Computed values

- PbSn2As2 (R-3m): r2SCAN+rVV10 Sn–As nearest-neighbor distance 2.77 angstrom, Pb–As nearest-neighbor distance 3.06 angstrom
- Bi2SnSe4 (R-3m), p-type carriers: r2SCAN with spin–orbit coupling (remark: The undoped crystal's own electrons and holes change the coefficient by 10 μV/K or more up to 10¹⁹ per cm³ at 300 K, up to 10²⁰ at 600 K and up to 10²⁰ at 900 K, and the second set's often at heavier doping and lower temperature too. Those values hang on the gap, and on giving electrons and holes the same relaxation time. r2SCAN usually makes a gap too narrow. HSE06 gives these bands a gap of 0.20 eV) thermoelectric power (TEP) at 600 K with doping of 1e+18 per cubic centimetre 64 uV/K, thermoelectric power (TEP) at 600 K with doping of 1e+19 per cubic centimetre 156 uV/K, thermoelectric power (TEP) at 600 K with doping of 1e+20 per cubic centimetre 281 uV/K, thermoelectric power (TEP) at 600 K with doping of 1e+21 per cubic centimetre 131 uV/K
- CaLa2PtO6 (P2_1/c), (001) slab, terminated by a half layer of La, with O beneath: r²SCAN outward displacement of the outermost La atoms relative to the slab centre -0.37 angstrom
- BaP2S6 (C2/c): r2SCAN+rVV10 volume per atom 25.8 A^3/atom